Simulation summary

Q: What does MACE-MPA-0 (machine-learned potential) give for C54 RuAl2?
A: The cell volume V (24 atoms) is 331.9 Å³.